DFT results

## orthorhombic ordered Sc0.75Al0.25N in Cmc21, No. 36
r2SCAN meta-GGA results
atomic volume: 11.1 Å3/atom

## LiTe2F9 in P-1
r2SCAN meta-GGA results
Vzz(Li): 0.07 ×10²¹ V/m²
asymmetry parameter of the electric field gradient at Li: 0.67
magnitude of the Li quadrupole coupling constant: 0.068 MHz
highest zero-field quadrupole resonance frequency of the Li nuclei: 0.036 MHz

## rhombohedral C1 S3 Te3 Y8 in R-3m, No. 166
r2SCAN+rVV10 results
remark: metallic, and in good metals electrons carry most of the heat
B/G: 1.57
longitudinal wave velocity: 5.06 km/s
transverse sound velocity: 2.97 km/s
mean sound velocity vm: 3.29 km/s
θD: 334 K
theoretical minimum κL: 0.71 W/(m K)

## InGa3PBi3 in Pmm2, on the lattice of InGa3PSb3
vdW-DF3-opt1 results
density of states within about 0.2 eV of the Fermi energy: 0.155 states/eV per atom